Simulation summary

Crystal & Space group & System & Theory & Remark & Result & experimental value \\
\hline
triclinic C$_{18}$H$_{12}$Br$_{2}$F$_{4}$N$_{2}$ & P-1 & - & r2SCAN+rVV10 & - & formation energy from the elements -0.2 eV per atom & - \\
monoclinic Ca$_{5}$P$_{8}$ (010) & C2/m & outermost layer Ca, subsurface Ca and 2 P, from the bulk band edges & r2SCAN meta-GGA & - & surface EA 2.2 eV & - \\
monoclinic CrMn$_{2}$Se$_{3}$S & Cm & calculated at 300 K & r2SCAN meta-GGA & - & frequency below which phonons contribute 50% of κ$_{L}$ in 100 nm grains 60 cm⁻¹; frequency below which phonons contribute 90% of κ$_{L}$ in 100 nm grains 129 cm⁻¹ & - \\
rhombohedral In$_{6}$TlNa$_{2}$ & R-3m & - & r2SCAN meta-GGA & - & bandwidth of hyperbolic dispersion 0.00 eV; average interband contribution to Im(ε) in the 800–2500 nm range 62 & - \\
MgTiRhTl & F-43m & - & PET-OMAD-S (machine-learned potential) & - & Hill shear modulus 15.45 GPa; E$_{VRH}$ 44.49 GPa; C11 131.7 GPa; C12 120.6 GPa; C44 29.76 GPa; Poisson's ratio ν$_{H}$ in the Hill approximation 0.440 & - \\
tetragonal Mo$_{2}$V$_{5}$Ti & I4/mmm & - & r2SCAN meta-GGA & - & lightness (L*) 79; a* coordinate in CIELAB color space -1; b* 3; CIELAB chroma C* 3 & - \\
PtPb$_{4}$/InGaP$_{2}$(001) interface & - & - & r2SCAN meta-GGA & - & interface energy 0.59 J/m² & - \\
MgPt2Ni & Cmmm & +2.25% shear strain between [010] and [100] & DFT (PBEsol) & - & electronic density of states near the Fermi level (within about 0.2 eV) 0.992 states/eV per atom; average band velocity magnitude at E$_{F}$ 3.568 10⁵ m/s; maximum spin magnetic moment on a single atom 0.000 μ_B; energy relative to the unstrained structure 2.434 meV per atom; τ 2.502 GPa; DOS spin polarization near E$_{F}$ -10.26 % & - \\
orthorhombic Zn$_{4}$PtPd$_{2}$ & Cmmm & - & r2SCAN meta-GGA & - & formation energy from the elements -0.5 eV per atom & - \\
orthorhombic Ga$_{2}$IrLa$_{6}$ & Amm2 & - & r2SCAN meta-GGA & - & imaginary part of the dielectric constant due to interband transitions at 3 eV 12; imaginary part of the dielectric constant due to interband transitions at 5 eV 6.7 & - \\
Ba3Tl4Pb7 & C2/m & - & r2SCAN, with independent particles & - & film extinction coefficient at 365 nm 3.28; index of refraction of the film at 365 nm 1.65 & - \\
tetragonal AlHg$_{2}$AgTe$_{4}$ & I-42m & calculated at 300 K & r2SCAN+rVV10 & - & frequency below which phonons contribute 50% of κ$_{L}$ in 100 nm grains 25 cm⁻¹; frequency below which phonons contribute 90% of κ$_{L}$ in 100 nm grains 73 cm⁻¹ & - \\
monoclinic Re$_{2}$BiO$_{6}$ & C2/c & electron carriers & HSE06 + SOC & - & Seebeck coefficient (1e+18 cm⁻³ doping, 900 K) -8 μV/K; Seebeck coefficient (1e+19 cm⁻³ doping, 900 K) -8 μV/K; Seebeck coefficient (1e+20 cm⁻³ doping, 900 K) -7 μV/K; Seebeck coefficient (1e+21 cm⁻³ doping, 900 K) -1 μV/K & - \\
cubic BiCu$_{4}$Sr & F-43m & - & r2SCAN meta-GGA & metallic, and in good metals electrons carry most of the heat & bulk modulus divided by modulus of rigidity 3.97; longitudinal wave velocity 3.51 km s⁻¹; shear wave velocity 1.53 km s⁻¹; Debye sound velocity v$_{D}$ 1.72 km s⁻¹; Debye temperature θ$_{D}$ 197 K; theoretical minimum κ$_{L}$ 0.54 W/(m K) & - \\
monoclinic PdCuTe$_{3}$ & P2$_{1}$/m & - & r2SCAN+rVV10 & - & N(E$_{F}$) with SOC 0.40 per eV per atom & - \\
orthorhombic WSr$_{3}$N$_{3}$ & Cmcm & - & r2SCAN meta-GGA & - & N(E$_{F}$) with SOC 0.35 per eV per atom & - \\
hexagonal SrTa$_{4}$O$_{11}$(10-12)/cubic GeTe(110) heterojunction & - & - & r2SCAN+rVV10 with HSE06 band edges & - & ΔE$_{v}$ (SrTa$_{4}$O$_{11}$ relative to GeTe) -4.14 eV; ΔE$_{c}$ (SrTa$_{4}$O$_{11}$ relative to GeTe) 0.495 eV & - \\
tetragonal NiLaSb$_{2}$ (101) & P4/nmm & outermost layer Sb, subsurface NiSb & r2SCAN meta-GGA & - & outward displacement of the outermost Sb atoms relative to the slab centre 0.16 angstrom & - \\
orthorhombic ThNiRbS$_{3}$ & Cmcm & - & r2SCAN+rVV10 & - & average nickel spin moment with its induced spin polarisation included 1 μ_B & - \\
tetragonal ordered La$_{3}$In$_{0.8}$Ga$_{0.2}$ & P4/mmm & - & r2SCAN meta-GGA & - & La-5d N(E$_{F}$) per eV per La atom 1.23; La-4f N(E$_{F}$) per eV per La atom 0.13; In-5s N(E$_{F}$) per eV per In atom 0.008; In-5p N(E$_{F}$) per eV per In atom 0.62; Ga-4s N(E$_{F}$) per eV per Ga atom 0.008; Ga-4p N(E$_{F}$) per eV per Ga atom 0.67 & - \\
triclinic PaCoTe$_{2}$ & P1 & - & r2SCAN+rVV10 shifted to the HSE06 gap & - & calculated absorption threshold measured from the band-gap energy 0.25 eV; photon energy at which the direct absorption coefficient reaches 10 μm⁻¹ 1.54 eV; direct-transition absorption coefficient α(589 nm) 34 per μm; ideal solar cell efficiency for a 0.5 μm thick absorber with direct absorption only 25.2 % & - \\
anhydrite II (CaSO$_{4}$) & - & Li interstitial defect, Δμ at the growth limit of lowest defect ΔH$_{f}$ & r2SCAN with HSE06 band edges & further charges may be stable & formation energy at the VBM for charge state +1 -3.03 eV & - \\
orthorhombic BeLi$_{2}$Cl$_{4}$ & Pnma & - & r2SCAN meta-GGA & - & C$_{11}$ 42.5 GPa; C$_{12}$ 16.9 GPa; C$_{13}$ 13.3 GPa; C$_{22}$ 41.5 GPa; C$_{23}$ 13.7 GPa; C$_{33}$ 69.9 GPa & - \\
tetragonal Al$_{11}$ZnTi$_{4}$ & P4mm & - & r2SCAN meta-GGA & - & imaginary part of the dielectric constant due to interband transitions at 0.5 eV 31; imaginary part of the dielectric constant due to interband transitions at 0.75 eV 33; imaginary part of the dielectric constant due to interband transitions at 1 eV 32; imaginary part of the dielectric constant due to interband transitions at 1.25 eV 26; imaginary part of the dielectric constant due to interband transitions at 1.5 eV 27; imaginary part of the dielectric constant due to interband transitions at 2 eV 27 & - \\
orthorhombic CdCu$_{2}$SiSe$_{2}$S$_{2}$ & Fmm2 & - & r2SCAN shifted to the HSE06 gap & - & static refractive index n(0) 2.61; electronic dielectric constant 6.83; refractive index n (λ = 589 nm) 2.89; long-wavelength refractive-index anisotropy 0.076; birefringence (λ = 589 nm) 0.148; photon energy at which the direct absorption coefficient reaches 1 μm⁻¹ 1.96 eV & - \\
NaDyP2S6 & P-1 & - & r2SCAN meta-GGA & - & hole mass 5° off [11−1] 1.1 mₑ; hole mass 15° off [111] 2.5 mₑ; hole mass 13° off [1−10] 9.3 mₑ & - \\
hexagonal Zn$_{3}$Y$_{5}$ & P6$_{3}$/mcm & - & DFT (PBEsol) & - & electronic density of states near the Fermi level (within about 0.4 eV) 1.437 states/eV per atom & - \\
orthorhombic Pt$_{3}$Ni$_{2}$Fe & Cmmm & - & r2SCAN meta-GGA & - & principal EFG component V$_{zz}$ at the Fe site -1.56 ×10²¹ V/m²; Fe-site field-gradient asymmetry parameter 0.57 & - \\
zinc-blende HgSe & F-43m & - & vdW-DF-cx & - & K$_{0}$ 49 GPa & bulk modulus = 53.8 GPa \\
rhombohedral Ag$_{3}$GeF$_{7}$ & R3m & - & BEEF-vdW & - & median of the optical transition energies 8.976 eV & - \\
orthorhombic AgGdBaSe$_{2}$S & Cmcm & - & r2SCAN+rVV10 & - & Ag 4d electron count per atom (filled states) 9.8; DOS-weighted average of E − E$_{VBM}$ over occupied Ag 4d states -3.88 eV; Ba 5p electron count per atom (filled states) 6.0; DOS-weighted average of E − E$_{VBM}$ over occupied Ba 5p states -12.66 eV; Gd 5d electron count per atom (filled states) 1.9; Gd 4f electron count per atom (filled states) 7.1 & - \\
Cu3TaTe3Se & R3m & - & HSE06 + SOC & - & intrinsic σ/τ along the a axis at 900 K 0.00041 ×10¹⁸ per Ω m s; relaxation-time-normalized electrical conductivity of the undoped crystal parallel to the c axis at 900 K 0.00034 ×10¹⁸ per Ω m s & - \\